Within PET-OMat-S+D3(BJ) (machine-learned potential), triclinic SnSeS (space group P1, No. 1) is found to have a conventional cell volume (Z = 3) of 218.3 Å³ and a volume per atom of 24.25 Å³.